First-principles data

Compound	Symmetry	Functional	Remark	Result
bcc lead	-	GGA-PBEsol	-	unit cell volume 59.98 Å³; number of atoms in the cell 2; volume per atom 29.99 Å³
MnP-type chromium phosphide	Pnma	MACE-MPA-0 (machine-learned potential)	-	unit cell volume 97.78 Å³; number of atoms in the cell 8
In8PAs7	I-42m	GGA-PBEsol	-	unit cell volume 890.9 Å³; number of formula units Z 2
SrZn2SiAs	I4mm	SG4	-	volume of the unit cell (Z = 2) 196.1 Å³; volume per atom 19.61 Å³
Ga4AsSb3	I-42m	optB88-vdW	-	volume of the conventional unit cell 450.9 Å³; number of formula units Z 2
Al5P4As	R3m	GGA-PBE	-	cell volume (hexagonal axes) 641.4 Å³; number of atoms in the cell 30
CaMgTe2	R-3m	MACE-MPA-0 (machine-learned potential)	-	unit cell volume (hexagonal axes) 353.7 Å³; number of atoms in the cell 12
Al5Sb4As	R-3m	HSE12s	-	unit cell volume (hexagonal axes) 663.2 Å³; number of formula units Z 3
Sn2HfS3Se3	P3m1	PET-OMat-S+D3(BJ) (machine-learned potential)	-	cell volume V 214.3 Å³; number of formula units Z 1; volume per atom 23.81 Å³
Nb2Co3NiSi4	C222	r²SCAN	-	volume of the conventional unit cell (Z = 2) 252.6 Å³
FrAu	Cmcm	r²SCAN	-	unit cell volume 332.1 Å³; number of formula units Z 4; volume per atom 41.51 Å³
nitrogen	P6_3/mmc	HSE06+D3	doubtful: two programs disagree under rev-vdW-DF2	unit cell volume (4 atoms) 86.61 Å³
CsTmNiTe3	Cmcm	GGA-PBE	-	unit-cell volume 829.7 Å³; number of atoms in the cell 24
HP3-silicon disulfide	-	PET-OMat-S+D3(BJ) (machine-learned potential)	-	cell volume 256.0 Å³; number of formula units Z 4
NiPdSi2	P21/m	GGA-PBEsol	-	cell volume V 105.8 Å³; number of atoms in the cell 8
HfSn2S5Se	Cm	optB88-vdW	-	unit cell volume (18 atoms) 432.9 Å³
V3Mo2	R-3m	r²SCAN	-	cell volume V (hexagonal axes) 212.6 Å³; number of atoms in the cell 15; volume per atom 14.17 Å³
ZrW2MoSe3S5	Pm	GFN1-xTB (tight binding)	doubtful: it relaxed to a cell whose proportions differ from the given one's by over 8%	conventional cell volume (12 atoms) 227.0 Å³; volume per atom 18.92 Å³
B2 RhGa	Pm-3m	r²SCAN	-	unit cell volume 27.08 Å³; number of formula units Z 1
Ca2V3O8	C2/m	r2SCAN+U	-	cell volume V (Z = 2) 313.0 Å³
NiRu	R-3m	WC	-	conventional cell volume (hexagonal axes, Z = 3) 72.75 Å³
alpha-MgCl2	R-3m	r2SCAN+rVV10	-	unit cell volume (hexagonal axes) 199.2 Å³; number of atoms in the cell 9
Ca2C	Fm-3m	optB86b-vdW	-	unit-cell volume 241.2 Å³; number of atoms in the cell 12
Y3BiTe2	C2/m	r2SCAN+SOC	-	unit cell volume (12 atoms) 360.1 Å³; volume per atom 30.01 Å³